According to PBEsol+D3, CsKTeF6 (P312, #149) has a unit cell volume of 204.6 Å³, a number of atoms in the cell of 9 and a volume per atom of 22.74 Å³.
According to r²SCAN, Cr (Pm-3n, #223) has a conventional cell volume of 91.65 Å³ and a number of atoms in the cell of 8.